Calculations on amorphous Zr69W19B7P5 with DFT (r2SCAN) (remark: a learned potential made the glass) yield a states at Fermi level of 0.91 per eV per atom and a bare Sommerfeld coefficient of 2.5 ×10⁻⁴ k_B/K per atom. With PBEsol+DMFT, we obtain for the (100) surface of LaIrRhSnP (No. 129) (4.1 Å film) an electronic heat capacity coefficient γ of 7.710 mJ/(mol K²).